{"formula": "LaIr5 on top of 6H-SiC (0001)", "xc": "r2SCAN with HSE06 band edges", "remark": "this method failed its lab check", "n-type Schottky barrier [eV]": 1.49, "p-type Schottky barrier [eV]": 1.42}
{"formula": "monolayer PdSe2 on Ti2CCl2", "xc": "r2SCAN+rVV10 with HSE06 band edges", "remark": "this method failed a lab check: a barrier's change between two contacts, against spectra", "n-type Schottky barrier [eV]": 0.988, "p-type Schottky barrier [eV]": 1.26}
{"formula": "hexagonal VP (10-10) on top of orthorhombic Ba3P4 (100)", "xc": "r2SCAN+rVV10 with HSE06 band edges", "remark": "this method failed a lab check: a barrier's change between two metals on one substrate", "n-type Schottky barrier [eV]": 0.22, "p-type Schottky barrier [eV]": 0.85}
{"formula": "P_Ge at the NiGe(001)/Ge(001) interface", "case": "sheet concentration of 1.03×10¹⁴ atoms/cm²", "xc": "r2SCAN", "remark": "the Fermi level reaches a band edge; an idealized interface; this method failed its lab check", "n-type Schottky barrier ΦBn [eV]": 0.37, "φB,p [eV]": -0.02}
{"formula": "substitutional S on the Si site at the CoSi2(001)/Si(001) interface, sevenfold structure", "case": "sheet concentration of 1.69×10¹⁴ atoms/cm²", "xc": "HSE06", "remark": "another sort of site lies lower; a lone dopant may differ; an idealized interface; the same calculation in r2SCAN failed its lab check", "n-type Schottky barrier ΦBn [eV]": 0.50, "φB,p [eV]": 0.65}
{"formula": "cubic ScSb (100) on top of tetragonal BaTiO3 (100)", "xc": "r2SCAN+rVV10 with HSE06 band edges", "remark": "this method failed a lab check: a barrier's change between two metals on one substrate", "n-type Schottky barrier [eV]": 0.165, "p-type Schottky barrier [eV]": 3.12}
{"formula": "1L-SnS2 contacted by V (100)", "xc": "r2SCAN+rVV10 with HSE06 band edges", "remark": "the sheet didn't stay whole; this method failed a lab check: a barrier's change between two contacts, against spectra", "n-type Schottky barrier [eV]": 0.772, "p-type Schottky barrier [eV]": 1.691}
{"formula": "I4/mcm Nb5Si3(100) on Fm-3m NaF(100)", "xc": "r2SCAN+rVV10 with HSE06 band edges", "remark": "this method failed a lab check: a barrier's change between two metals on one substrate", "n-type Schottky barrier [eV]": 2.58, "p-type Schottky barrier [eV]": 6.26}
{"formula": "monoclinic MoTe2 (001) on top of orthorhombic Sn2S3 (001)", "xc": "r2SCAN+rVV10 with HSE06 band edges", "remark": "this method failed a lab check: a barrier's change between two metals on one substrate", "n-type Schottky barrier [eV]": 0.47, "p-type Schottky barrier [eV]": 0.76}
{"formula": "PdGa on top of Si (110)", "xc": "r2SCAN with HSE06 band edges", "remark": "this method failed its lab check", "n-type Schottky barrier [eV]": 0.62, "p-type Schottky barrier [eV]": 0.50}
{"formula": "NiGe on top of InP (001)", "xc": "r2SCAN with HSE06 band edges", "remark": "this method failed a lab check: a barrier's change between two contacts on one III–V crystal; this method failed a lab check: a barrier's change between two nitrides or other such compounds on Si or Ge", "n-type Schottky barrier [eV]": 0.30, "p-type Schottky barrier [eV]": 1.04}
{"formula": "cubic Co (100) on top of rhombohedral NaYS2 (10-14)", "xc": "r2SCAN+rVV10 with HSE06 band edges", "remark": "this method failed a lab check: a barrier's change between two metals on one substrate", "n-type Schottky barrier [eV]": 0.729, "p-type Schottky barrier [eV]": 2.45}
{"formula": "MoO3 (100) (molybdite type)–Ir (001) interface", "xc": "r2SCAN+rVV10 with HSE06 band edges", "n-type Schottky barrier [eV]": 0.38}
{"formula": "cubic Al (111) on top of cubic Lu2Sn2O7 (110)", "xc": "r2SCAN+rVV10 with HSE06 band edges", "remark": "this method failed a lab check: a barrier's change between two metals on one substrate", "n-type Schottky barrier [eV]": 2.05, "p-type Schottky barrier [eV]": 2.40}
{"formula": "monolayer WSi2N4 on Cu(110)", "xc": "r2SCAN+rVV10 with HSE06 band edges", "remark": "this method failed a lab check: a barrier's change between two contacts, against spectra", "n-type Schottky barrier [eV]": 0.442, "p-type Schottky barrier [eV]": 2.25}
{"formula": "Cu on top of Si (110)", "xc": "r2SCAN with HSE06 band edges", "n-type Schottky barrier [eV]": 0.441, "p-type Schottky barrier [eV]": 0.678, "measured": "Cu on Si: Schottky barrier for electrons = 0.69 eV (single crystal, (100) face, 290 K, collector diode of spin-valve transistor), Schottky barrier for holes = 0.46 eV (300 K)"}
{"formula": "Sc5Pb3 on top of GaN (0001)", "xc": "r2SCAN with HSE06 band edges", "remark": "this method failed its lab check", "n-type Schottky barrier [eV]": 0.49, "p-type Schottky barrier [eV]": 2.67}
{"formula": "MnCoSi on top of 3C-SiC (001)", "xc": "r2SCAN with HSE06 band edges", "remark": "this method failed its lab check", "n-type Schottky barrier [eV]": 0.21, "p-type Schottky barrier [eV]": 2.01}
{"formula": "C49-TiSi2 on top of diamond (110)", "xc": "r2SCAN with HSE06 band edges", "remark": "this method failed its lab check", "n-type Schottky barrier [eV]": 4.23, "p-type Schottky barrier [eV]": 1.07}
{"formula": "TiCo2Ga on ZnO(10-10)", "xc": "r2SCAN with HSE06 band edges", "remark": "this method failed its lab check", "n-type Schottky barrier [eV]": -0.17, "p-type Schottky barrier [eV]": 2.67}
{"formula": "tetragonal TiSb2 (110) on top of SiO2 (101) [P41212]", "xc": "r2SCAN+rVV10 with HSE06 band edges", "remark": "this method failed a lab check: a barrier's change between two metals on one substrate", "n-type Schottky barrier [eV]": 2.84, "p-type Schottky barrier [eV]": 4.71}
{"formula": "Ni on top of GaAs (001)", "xc": "r2SCAN with HSE06 band edges", "remark": "this method failed a lab check: a barrier's change between two contacts on one III–V crystal; this method failed a lab check: a barrier's change between two nitrides or other such compounds on Si or Ge", "n-type Schottky barrier [eV]": 0.706, "p-type Schottky barrier [eV]": 0.519, "measured": "Ni on GaAs: Schottky barrier for electrons = 0.77 eV (n-type, NH4OH:H2O cleaned, as-deposited contact, current-voltage), Schottky barrier for holes = 0.62 eV (single crystal, (100) face, p-type, I-V)"}
{"formula": "TiSi on Si(110), with segregated Hf", "xc": "r2SCAN with HSE06 band edges", "remark": "this method failed its lab check", "n-type Schottky barrier [eV]": 0.46, "p-type Schottky barrier [eV]": 0.66}
{"formula": "cubic Ti3AlC (110) on top of trigonal CaMg2Sb2 (0001)", "xc": "r2SCAN+rVV10 with HSE06 band edges", "remark": "this method failed a lab check: a barrier's change between two metals on one substrate", "n-type Schottky barrier [eV]": 0.32, "p-type Schottky barrier [eV]": 0.86}